Computed values

In in I4/mmm was studied in PBEsol, where its cell volume equals 51.02 Å³ and its number of atoms in the cell equals 2. Within HSE06, Mg2Hg2SSe3 in P3m1 is found to have a cell volume of 216.1 Å³, a number of formula units Z of 1 and a volume per atom of 27.01 Å³.